Calculated properties

[r²SCAN] FeSi-type cobalt monosilicide, neutral vacant Si site (Va_{Si}), Si-rich: unrelaxed formation energy = 2.60 eV